We ran DFT (r2SCAN) on marcasite iron ditelluride (at p = 3 GPa) and found that its longest Te–neighbour distance in the first coordination sphere is 2.541 Å and its ΔV/V0 is -2.831 %.